Sc₃Rh₂In [P4/mmm, tetragonal]; r2SCAN; free-carrier plasma frequency 3.92 eV; root-mean-square Fermi velocity 5.01 ×10⁵ m/s; ρλ 17.5 ×10⁻¹⁶ Ω m²; plasma frequency along the direction where it is lowest 3.41 eV; plasma frequency along the direction where it is highest 4.79 eV; electrical resistivity times electron mean free path (ρ·λ) for transport along the best axis 12.6 ×10⁻¹⁶ Ω m²
Y₂IrAgC [P4/mmm, tetragonal]; r2SCAN; free-carrier plasma frequency 3.95 eV; root-mean-square Fermi velocity 6.43 ×10⁵ m/s; ρλ 20.8 ×10⁻¹⁶ Ω m²; plasma frequency along the direction where it is lowest 3.83 eV; plasma frequency along the direction where it is highest 4.16 eV; electrical resistivity times electron mean free path (ρ·λ) for transport along the best axis 18.4 ×10⁻¹⁶ Ω m²
Nb₂CrRu [P4/mmm, tetragonal]; r2SCAN; free-carrier plasma frequency 4.15 eV; root-mean-square Fermi velocity 5.37 ×10⁵ m/s; ρλ 16.6 ×10⁻¹⁶ Ω m²; plasma frequency along the direction where it is lowest 3.92 eV; plasma frequency along the direction where it is highest 4.26 eV; electrical resistivity times electron mean free path (ρ·λ) for transport along the best axis 16.0 ×10⁻¹⁶ Ω m²
Ti₂Ni₉Cu [P4/mmm, tetragonal]; r2SCAN; free-carrier plasma frequency 3.02 eV; root-mean-square Fermi velocity 2.52 ×10⁵ m/s; ρλ 15.8 ×10⁻¹⁶ Ω m²; plasma frequency along the direction where it is lowest 2.08 eV; plasma frequency along the direction where it is highest 3.40 eV; electrical resistivity times electron mean free path (ρ·λ) for transport along the best axis 12.2 ×10⁻¹⁶ Ω m²
Ca₂Sn₂As₃ [C2/m, monoclinic]; r2SCAN+rVV10; free-carrier plasma frequency 2.81 eV; root-mean-square Fermi velocity 6.51 ×10⁵ m/s; ρλ 41.6 ×10⁻¹⁶ Ω m²; plasma frequency along the direction where it is lowest 1.59 eV; plasma frequency along the direction where it is highest 3.79 eV; electrical resistivity times electron mean free path (ρ·λ) for transport along the best axis 24.8 ×10⁻¹⁶ Ω m²
La₄InAl₃ [R3̄m, rhombohedral]; r2SCAN; free-carrier plasma frequency 3.12 eV; root-mean-square Fermi velocity 5.84 ×10⁵ m/s; ρλ 34.2 ×10⁻¹⁶ Ω m²; plasma frequency along the direction where it is lowest 2.96 eV; plasma frequency along the direction where it is highest 3.20 eV; electrical resistivity times electron mean free path (ρ·λ) for transport along the best axis 32.9 ×10⁻¹⁶ Ω m²
Ba2Ga3Al5 [P-4m2]; r2SCAN; free-carrier plasma frequency 3.51 eV; root-mean-square Fermi velocity 6.96 ×10⁵ m/s; ρλ 29.8 ×10⁻¹⁶ Ω m²; plasma frequency along the direction where it is lowest 1.83 eV; plasma frequency along the direction where it is highest 4.10 eV; electrical resistivity times electron mean free path (ρ·λ) for transport along the best axis 22.4 ×10⁻¹⁶ Ω m²
PtAu₈Zn₂ [C2/m, monoclinic]; r2SCAN; free-carrier plasma frequency 7.21 eV; root-mean-square Fermi velocity 10.6 ×10⁵ m/s; ρλ 10.4 ×10⁻¹⁶ Ω m²; plasma frequency along the direction where it is lowest 6.92 eV; plasma frequency along the direction where it is highest 7.46 eV; electrical resistivity times electron mean free path (ρ·λ) for transport along the best axis 9.94 ×10⁻¹⁶ Ω m²
TaMnRh₂ [I4/mmm, tetragonal]; r2SCAN; free-carrier plasma frequency 1.79 eV; root-mean-square Fermi velocity 3.08 ×10⁵ m/s; ρλ 52.5 ×10⁻¹⁶ Ω m²; plasma frequency along the direction where it is lowest 1.41 eV; plasma frequency along the direction where it is highest 2.37 eV; electrical resistivity times electron mean free path (ρ·λ) for transport along the best axis 32.2 ×10⁻¹⁶ Ω m²
Pt₃Ag₇ [Amm2, orthorhombic]; r2SCAN; free-carrier plasma frequency 5.01 eV; root-mean-square Fermi velocity 7.68 ×10⁵ m/s; ρλ 15.9 ×10⁻¹⁶ Ω m²; plasma frequency along the direction where it is lowest 4.61 eV; plasma frequency along the direction where it is highest 5.53 eV; electrical resistivity times electron mean free path (ρ·λ) for transport along the best axis 13.1 ×10⁻¹⁶ Ω m²
Ba₃Pt₂Ag₂Zn₄ [P3̄m1, trigonal]; r2SCAN; free-carrier plasma frequency 3.82 eV; root-mean-square Fermi velocity 6.52 ×10⁵ m/s; ρλ 24.1 ×10⁻¹⁶ Ω m²; plasma frequency along the direction where it is lowest 2.79 eV; plasma frequency along the direction where it is highest 4.25 eV; electrical resistivity times electron mean free path (ρ·λ) for transport along the best axis 19.4 ×10⁻¹⁶ Ω m²
ZnMnScS₄ [Imma, orthorhombic]; r2SCAN; free-carrier plasma frequency 1.54 eV; root-mean-square Fermi velocity 3.24 ×10⁵ m/s; ρλ 69.6 ×10⁻¹⁶ Ω m²; plasma frequency along the direction where it is lowest 1.38 eV; plasma frequency along the direction where it is highest 1.82 eV; electrical resistivity times electron mean free path (ρ·λ) for transport along the best axis 52.4 ×10⁻¹⁶ Ω m²
LaAg₂Si₂ [P4/nmm, tetragonal]; r2SCAN; free-carrier plasma frequency 4.02 eV; root-mean-square Fermi velocity 6.03 ×10⁵ m/s; ρλ 19.6 ×10⁻¹⁶ Ω m²; plasma frequency along the direction where it is lowest 3.37 eV; plasma frequency along the direction where it is highest 4.31 eV; electrical resistivity times electron mean free path (ρ·λ) for transport along the best axis 17.0 ×10⁻¹⁶ Ω m²
SrZn₂GaSi [I4mm, tetragonal]; r2SCAN; free-carrier plasma frequency 4.88 eV; root-mean-square Fermi velocity 8.64 ×10⁵ m/s; ρλ 19.0 ×10⁻¹⁶ Ω m²; plasma frequency along the direction where it is lowest 3.60 eV; plasma frequency along the direction where it is highest 5.41 eV; electrical resistivity times electron mean free path (ρ·λ) for transport along the best axis 16.0 ×10⁻¹⁶ Ω m²
La2GaTe [P4/mmm]; r2SCAN+rVV10; free-carrier plasma frequency 3.17 eV; root-mean-square Fermi velocity 4.09 ×10⁵ m/s; ρλ 21.0 ×10⁻¹⁶ Ω m²; plasma frequency along the direction where it is lowest 2.93 eV; plasma frequency along the direction where it is highest 3.61 eV; electrical resistivity times electron mean free path (ρ·λ) for transport along the best axis 17.7 ×10⁻¹⁶ Ω m²
La₂ZrRh₄As₃ [P4̄m2, tetragonal]; r2SCAN; free-carrier plasma frequency 1.82 eV; root-mean-square Fermi velocity 1.97 ×10⁵ m/s; ρλ 32.9 ×10⁻¹⁶ Ω m²; plasma frequency along the direction where it is lowest 1.64 eV; plasma frequency along the direction where it is highest 1.90 eV; electrical resistivity times electron mean free path (ρ·λ) for transport along the best axis 29.6 ×10⁻¹⁶ Ω m²
Ni₂₀Zn₃B₆ [Fm3̄m, cubic]; r2SCAN; free-carrier plasma frequency 2.45 eV; root-mean-square Fermi velocity 2.21 ×10⁵ m/s; ρλ 20.7 ×10⁻¹⁶ Ω m²
TiGe [Pnma, orthorhombic]; r2SCAN; free-carrier plasma frequency 2.02 eV; root-mean-square Fermi velocity 3.53 ×10⁵ m/s; ρλ 44.8 ×10⁻¹⁶ Ω m²; plasma frequency along the direction where it is lowest 1.98 eV; plasma frequency along the direction where it is highest 2.06 eV; electrical resistivity times electron mean free path (ρ·λ) for transport along the best axis 43.7 ×10⁻¹⁶ Ω m²
Zr2CoNi [P21/m]; r2SCAN; free-carrier plasma frequency 3.09 eV; root-mean-square Fermi velocity 2.65 ×10⁵ m/s; ρλ 15.1 ×10⁻¹⁶ Ω m²; plasma frequency along the direction where it is lowest 2.81 eV; plasma frequency along the direction where it is highest 3.44 eV; electrical resistivity times electron mean free path (ρ·λ) for transport along the best axis 13.2 ×10⁻¹⁶ Ω m²
BaYPdS₃ [Cmcm, orthorhombic]; r2SCAN; free-carrier plasma frequency 1.87 eV; root-mean-square Fermi velocity 2.35 ×10⁵ m/s; ρλ 34.6 ×10⁻¹⁶ Ω m²; plasma frequency along the direction where it is lowest 1.14 eV; plasma frequency along the direction where it is highest 2.74 eV; electrical resistivity times electron mean free path (ρ·λ) for transport along the best axis 17.2 ×10⁻¹⁶ Ω m²
Ca₂MgAu₇ [P4̄m2, tetragonal]; r2SCAN; free-carrier plasma frequency 4.84 eV; root-mean-square Fermi velocity 7.33 ×10⁵ m/s; ρλ 17.0 ×10⁻¹⁶ Ω m²; plasma frequency along the direction where it is lowest 4.62 eV; plasma frequency along the direction where it is highest 5.25 eV; electrical resistivity times electron mean free path (ρ·λ) for transport along the best axis 13.6 ×10⁻¹⁶ Ω m²
ZrPt₂Cu [P4/mmm, tetragonal]; r2SCAN; free-carrier plasma frequency 4.99 eV; root-mean-square Fermi velocity 7.78 ×10⁵ m/s; ρλ 15.9 ×10⁻¹⁶ Ω m²; plasma frequency along the direction where it is lowest 3.82 eV; plasma frequency along the direction where it is highest 5.48 eV; electrical resistivity times electron mean free path (ρ·λ) for transport along the best axis 12.7 ×10⁻¹⁶ Ω m²
La₃Cu₄In₇ [C2/m, monoclinic]; r2SCAN; free-carrier plasma frequency 3.21 eV; root-mean-square Fermi velocity 4.51 ×10⁵ m/s; ρλ 23.0 ×10⁻¹⁶ Ω m²; plasma frequency along the direction where it is lowest 2.49 eV; plasma frequency along the direction where it is highest 3.70 eV; electrical resistivity times electron mean free path (ρ·λ) for transport along the best axis 16.7 ×10⁻¹⁶ Ω m²
CsCr(PO₄)₂ [C2/m, monoclinic]; r2SCAN+U; free-carrier plasma frequency 0.87 eV; root-mean-square Fermi velocity 1.51 ×10⁵ m/s; ρλ 117 ×10⁻¹⁶ Ω m²; plasma frequency along the direction where it is lowest 0.11 eV; plasma frequency along the direction where it is highest 1.44 eV; electrical resistivity times electron mean free path (ρ·λ) for transport along the best axis 47.2 ×10⁻¹⁶ Ω m²
Ni₁₂Sn₃As [P4/mmm, tetragonal]; r2SCAN; free-carrier plasma frequency 2.07 eV; root-mean-square Fermi velocity 2.53 ×10⁵ m/s; ρλ 31.9 ×10⁻¹⁶ Ω m²; plasma frequency along the direction where it is lowest 1.63 eV; plasma frequency along the direction where it is highest 2.26 eV; electrical resistivity times electron mean free path (ρ·λ) for transport along the best axis 26.4 ×10⁻¹⁶ Ω m²
MgPd₆As₂ [C2/m, monoclinic]; r2SCAN; free-carrier plasma frequency 4.39 eV; root-mean-square Fermi velocity 5.14 ×10⁵ m/s; ρλ 14.0 ×10⁻¹⁶ Ω m²; plasma frequency along the direction where it is lowest 3.93 eV; plasma frequency along the direction where it is highest 4.90 eV; electrical resistivity times electron mean free path (ρ·λ) for transport along the best axis 12.0 ×10⁻¹⁶ Ω m²
Sc₈Al [I4/mmm, tetragonal]; r2SCAN; free-carrier plasma frequency 1.52 eV; root-mean-square Fermi velocity 1.44 ×10⁵ m/s; ρλ 32.7 ×10⁻¹⁶ Ω m²; plasma frequency along the direction where it is lowest 1.52 eV; plasma frequency along the direction where it is highest 1.53 eV; electrical resistivity times electron mean free path (ρ·λ) for transport along the best axis 31.7 ×10⁻¹⁶ Ω m²
CaLaNiZn [Amm2, orthorhombic]; r2SCAN; free-carrier plasma frequency 2.89 eV; root-mean-square Fermi velocity 3.69 ×10⁵ m/s; ρλ 23.0 ×10⁻¹⁶ Ω m²; plasma frequency along the direction where it is lowest 2.80 eV; plasma frequency along the direction where it is highest 3.01 eV; electrical resistivity times electron mean free path (ρ·λ) for transport along the best axis 20.6 ×10⁻¹⁶ Ω m²
MnIr₄CuGa₂ [P4/mmm, tetragonal]; r2SCAN; free-carrier plasma frequency 4.32 eV; root-mean-square Fermi velocity 4.78 ×10⁵ m/s; ρλ 13.8 ×10⁻¹⁶ Ω m²; plasma frequency along the direction where it is lowest 3.96 eV; plasma frequency along the direction where it is highest 4.49 eV; electrical resistivity times electron mean free path (ρ·λ) for transport along the best axis 12.6 ×10⁻¹⁶ Ω m²
Zr₃Ru₂Pd [P4/mmm, tetragonal]; r2SCAN; free-carrier plasma frequency 4.51 eV; root-mean-square Fermi velocity 4.29 ×10⁵ m/s; ρλ 11.5 ×10⁻¹⁶ Ω m²; plasma frequency along the direction where it is lowest 4.37 eV; plasma frequency along the direction where it is highest 4.78 eV; electrical resistivity times electron mean free path (ρ·λ) for transport along the best axis 10.7 ×10⁻¹⁶ Ω m²
NpSbSe₄ [C2/m, monoclinic]; r2SCAN+rVV10; free-carrier plasma frequency 2.06 eV; root-mean-square Fermi velocity 3.11 ×10⁵ m/s; ρλ 40.6 ×10⁻¹⁶ Ω m²; plasma frequency along the direction where it is lowest 1.00 eV; plasma frequency along the direction where it is highest 2.43 eV; electrical resistivity times electron mean free path (ρ·λ) for transport along the best axis 30.4 ×10⁻¹⁶ Ω m²
Rh2AgB [P-3m1]; r2SCAN; free-carrier plasma frequency 5.81 eV; root-mean-square Fermi velocity 6.20 ×10⁵ m/s; ρλ 9.56 ×10⁻¹⁶ Ω m²; plasma frequency along the direction where it is lowest 5.70 eV; plasma frequency along the direction where it is highest 6.03 eV; electrical resistivity times electron mean free path (ρ·λ) for transport along the best axis 9.14 ×10⁻¹⁶ Ω m²